Calculated properties

With r²SCAN+rVV10 with HSE06 band edges, we obtain for germanium-site gallium in orthorhombic germanium disulfide (8a site at (0, 0, 0)) (remark: further charges may be stable) a unpaired electrons (charge 0) of 1 and a unpaired electrons (charge -1) of 0.00.